## monoclinic Sr2Si3O8 in P21/c, no. 14
G0W0 with the Bethe-Salpeter equation (from r2SCAN) results
theoretical G0W0+BSE optical gap: 6.96 eV
lowest zero-momentum exciton energy E_X (G0W0/BSE): 6.96 eV
theoretical excitonic binding energy entering the optical bandgap: 0.80 eV